- Ba4H4Se4I3Br (Cm, no. 8): DFT (r2SCAN) mean distance from I to its 13 nearest neighbours 3.831 Å, mean distance from Br to its 13 nearest neighbours 3.767 Å